Computed values

Within LDA, rutile-type WO<sub>2</sub> is found to have a unit cell volume of 64.34 Å³ and a number of atoms in the cell of 6.
In2GaAs3 in I-4m2 was studied in r²SCAN, where its unit cell volume (12 atoms) equals 318.2 Å³.
Within r2SCAN+rVV10, LiPd2Al in I4/mmm is found to have a conventional cell volume of 106.0 Å³, a number of formula units Z of 2 and a volume per atom of 13.25 Å³.
Within r2SCAN+D3(BJ), Ga<sub>3</sub>PtMg<sub>3</sub>Ge<sub>2</sub> in #189 is found to have a volume of the unit cell (9 atoms) of 155.3 Å³ and a volume per atom of 17.25 Å³.
Within r²SCAN, Zn<sub>7</sub>Sb<sub>2</sub>O<sub>12</sub> in #15 is found to have a unit cell volume of 952.6 Å³ and a number of atoms in the cell of 84.
Within PET-MAD-S 1.6 (machine-learned potential), InAgCs<sub>2</sub>Cl<sub>6</sub> double perovskite in #225 is found to have a cell volume V of 1165 Å³ and a number of atoms in the cell of 40.
Within GGA-PBEsol, NiF<sub>3</sub> in #148 is found to have a volume of the conventional unit cell (hexagonal axes, 24 atoms) of 254.4 Å³ and a volume per atom of 10.60 Å³.
Within SevenNet-0 (machine-learned potential), PtRbO<sub>6</sub>Cl in #149 is found to have a volume of the conventional unit cell of 138.4 Å³, a number of atoms in the cell of 9 and a volume per atom of 15.38 Å³.
Within GGA-PBEsol, TiHfSrSnO<sub>6</sub> in #25 is found to have a cell volume V (10 atoms) of 132.0 Å³.
Ga<sub>3</sub>B<sub>3</sub>N<sub>5</sub>As in #8 was studied in GGA-PBE, where its cell volume equals 278.9 Å³, its number of atoms in the cell equals 24 and its volume per atom equals 11.62 Å³.
InS in #139 was studied in GGA-PBEsol, where its cell volume (8 atoms) equals 228.9 Å³.
nickel(III) phosphate in C2/c was studied in r²SCAN, where its cell volume equals 238.6 Å³ and its number of formula units Z equals 4.
Cd<sub>2</sub>SeTe in #160 was studied in AM05, where its unit-cell volume (hexagonal axes, 12 atoms) equals 384.8 Å³.
Within PET-MAD-S 1.6 (machine-learned potential), Sc<sub>3</sub>Ba<sub>7</sub>N<sub>2</sub> in #139 is found to have a conventional cell volume (Z = 2) of 974.7 Å³.
HfTaNi4Si4 in Cmmm was studied in GGA-PBEsol, where its unit cell volume (20 atoms) equals 257.8 Å³.
Within TM, Zn<sub>2</sub>LaMg<sub>2</sub> in #139 is found to have a conventional cell volume (10 atoms) of 222.5 Å³.